First-principles data

Formula, Space group, Case, Functional, Remark, Mean electron effective mass [m_e]
K2Li2HfSe4, C2/m, -, SOGGA, doubtful, 0.38
PSe4Y, P-1, "free-standing 2D crystal, 1L nanosheet", LDA, -, 0.87
Hg2MgSeTe2, P3m1, -, r²SCAN, doubtful: the gap is so narrow that the bands may be inverted, 0.03
C4H5BrClN3, P-1, +3% (001) biaxial strain, r2SCAN+rVV10, -, 3.24
AsBe2Na2P, P-6m2, -, N12, -, 0.55
NaInAs, C2/m, -, r2SCAN+rVV10, -, 0.18
C3H6N10O3, P1, at 2 GPa, rVV10, doubtful, 4.99
AlF6Rb3, I4/mmm, keeping the Cs3AlF6 lattice, PBEsol, -, 0.53
CsNaIn2I4, P2/m, -, r2SCAN+rVV10, -, 0.47
C3H5N9, P-1, 1.5 GPa, r2SCAN+D3(BJ), -, 1.97
Pu2RbS8Sb, Cm, -, r2SCAN+rVV10, -, 10.00
C2H6Cl5SeTa, Cmc2_1, +1% (001) biaxial strain, HSE06+D3, doubtful, 5.33
AlBiLiO6Sc, R3, -, r2SCAN+D3(BJ), -, 0.48
AgKO2, Pmmm, -, LDA (VWN), -, 0.72
CrK3MnO8, R3m, -, r²SCAN, -, 35.00
Li7Cu2N3, R-3m, -, r²SCAN, -, 0.24
GeVO4, I41md, -, r2SCAN+U, -, 4.00
CsFS2Th, P2_1/m, -, r2SCAN+rVV10, -, 1.30
TiSnS3Se, Pm, -, LDA, doubtful: the gap is so narrow that the bands may be inverted, 0.89
CdO6SnTl2, R3, -, r²SCAN, -, 0.13
AgBr8CuGa2, C2, -, PBEsol, -, 0.39